{"formula": "GdCuW2O8", "sg": "P-1, No. 2", "case": "temperature: 300, mass of: Cu, mass: 7.0", "xc": "Boltzmann equation in r²SCAN+U, with Cu's mass set to 7", "remark": "without scattering by spins", "κ_l,avg (300 K, BTE, r2SCAN+U, mass of one element modified) [W/m·K]": 1.54, "lattice thermal conductivity along the most conductive direction at 300 K from the Boltzmann transport equation (r2SCAN+U, atomic mass of one element changed) [W/m·K]": 1.77, "lattice thermal conductivity along the least conductive direction at 300 K (BTE, r2SCAN+U, atomic mass of one element modified) [W/m·K]": 1.32, "ratio of highest to lowest directional lattice thermal conductivity at 300 K from the Boltzmann transport equation with r2SCAN+U and a modified atomic mass for one element": 1.34, "average κ_L without isotope scattering at 300 K (r2SCAN+U BTE, one element's mass changed) [W/m·K]": 1.55, "a-axis phonon thermal conductivity κ_ph at T = 300 K (Boltzmann transport, r2SCAN with Hubbard U, one element's mass artificially changed) [W/m·K]": 1.38}